## F<sub>3</sub>Li<sub>2</sub>Na [Immm, no. 71]
SevenNet-l3i5 (machine-learned potential) results
unit cell volume (12 atoms): 125.0 Å³

## HfTa3 [Fm-3m]
AM05 results
unit cell volume (16 atoms): 294.6 Å³

## AlGaHgSe<sub>4</sub> [I-4, no. 82]
r2SCANh results
unit cell volume (14 atoms): 363.6 Å³

## Ta2IrRu5Si4 [I4/mmm]
OFR2 results
unit cell volume (Z = 2): 323.4 Å³

## GaO<sub>4</sub>Sb [Pnc2, no. 30]
r2SCAN+rVV10 results
unit cell volume: 126.1 Å³
number of atoms in the cell: 12

## AgAuLiO<sub>4</sub>P [I-4, no. 82]
r2SCAN+D4 results
unit cell volume: 194.0 Å³
number of atoms in the cell: 16
volume per atom: 12.13 Å³

## rock-salt ScP [Fm-3m]
GGA-PBE results
unit cell volume: 149.7 Å³
number of atoms in the cell: 8

## Li<sub>4</sub>MoO<sub>5</sub> [Cc, no. 9]
r2SCAN+rVV10 results
unit cell volume (40 atoms): 344.8 Å³
volume per atom: 8.620 Å³

## In3Se2S [Cm]
PET-MAD-S 1.6+D3(BJ) (machine-learned potential) results
unit cell volume: 677.3 Å³
number of atoms in the cell: 24

## CuLiO<sub>12</sub>W<sub>4</sub> [Immm, no. 71]
r²SCAN results
unit cell volume (Z = 2): 413.3 Å³

## Cd<sub>2</sub>EuRh<sub>2</sub> [I4/mmm, no. 139]
r²SCAN results
unit cell volume: 212.0 Å³
number of formula units Z: 2

## MgO<sub>10</sub>Ti<sub>5</sub> [P2<sub>1</sub>/m, no. 11]
r²SCAN results
unit cell volume: 367.7 Å³
number of atoms in the cell: 32
volume per atom: 11.49 Å³